Calculations on potassium indium oxide (KInO2) in P63/mmc, no. 194 (carriers: electrons) with full matrix elements in PBEsol, on HSE06's bands yield a mobility of electrons from a full-matrix-element calculation of 160 cm² V⁻¹ s⁻¹.